DFT results

When Ag incorporated on the Ni sublattice (AgNi) (site 1 of 2) in Al₆Cu₃Ni₂Pt (space group P4mm) (substitution level 1/8) is calculated with r²SCAN, the density of states N(E) averaged over approximately EF ± 0.4 eV is 0.231 states/eV per atom.